DFT results

r²SCAN+U gives monoclinic Sr2MnTaO6 (space group P21/c) (T = 600 K) an a-axis lattice thermal conductivity of 2.1 W/(m·K), a b-direction phonon thermal conductivity kph of 2.2 W/(m·K) and a c-axis lattice thermal conductivity of 2.0 W/(m·K).
r²SCAN+rVV10 gives alpha-MgCl2 (T = 600 K) an a-axis lattice thermal conductivity of 4.8 W/(m·K), a b-direction phonon thermal conductivity kph of 4.8 W/(m·K) and a c-axis lattice thermal conductivity of 0.70 W/(m·K).
DFT-r2SCAN gives monoclinic EuTaO4 (space group C2/c) (T = 600 K) a κ_lat of 3.0 W/(m·K), a monoisotopic lattice thermal conductivity of 3.0 W/(m·K), a lattice thermal conductivity of a polycrystal with 100 nm grains of 2.5 W/(m·K), a thermal diffusivity α (lattice only) of 0.99 mm²/s, an isochoric heat capacity per unit volume of 3.02 MJ/(m³ K) and a specific-heat-weighted anharmonic phonon linewidth in percent of frequency of 4.7.
r²SCAN+rVV10 predicts that In2AlSb3 (space group I-4m2) (at 300 K) has a κ_lat of 12 W/(m·K), a monoisotopic lattice thermal conductivity of 12 W/(m·K), a lattice thermal conductivity of a polycrystal with 100 nm grains of 4.4 W/(m·K), a thermal diffusivity α (lattice only) of 9.6 mm²/s, an isochoric heat capacity per unit volume of 1.20 MJ/(m³ K) and a specific-heat-weighted anharmonic phonon linewidth in percent of frequency of 0.77.
DFT-r2SCAN predicts that orthorhombic Na2SiO3 (space group Cmc21) (T = 600 K) has an a-axis lattice thermal conductivity of 2.5 W/(m·K), a b-direction phonon thermal conductivity kph of 2.6 W/(m·K) and a c-axis lattice thermal conductivity of 4.0 W/(m·K).
r²SCAN+U+rVV10 gives monoclinic InCrF4 (space group C2/m) (T = 300 K) an a-axis lattice thermal conductivity of 1.8 W/(m·K), a b-direction phonon thermal conductivity kph of 3.5 W/(m·K) and a c-axis lattice thermal conductivity of 0.61 W/(m·K).
r²SCAN+U gives rhombohedral Ni2FeTaO6 (space group R3) (T = 600 K) an a-axis lattice thermal conductivity of 4.0 W/(m·K), a b-direction phonon thermal conductivity kph of 4.0 W/(m·K) and a c-axis lattice thermal conductivity of 4.0 W/(m·K).
DFT-r2SCAN predicts that triclinic NaPr(SeO4)2 (space group P-1) (T = 300 K) has an a-axis lattice thermal conductivity of 1.4 W/(m·K), a b-direction phonon thermal conductivity kph of 1.2 W/(m·K) and a c-axis lattice thermal conductivity of 1.1 W/(m·K).